Computed values

Q: What does r2SCAN+rVV10 give for the BaO(100) (Fm3̄m)/BaTiO₃(100) (Amm2) interface?
A: The W_sep is 3.10 J/m2, the shortest distance across the interface is 1.94 Å and the interface dipole is -3.05 eV.

Task: estimate the r2SCAN+rVV10 result for P-6m2 WN(10-10) on F-43m GaN(100) (remark: this method failed a lab check: work of separation).
Answer: W_sep 3.06 J/m2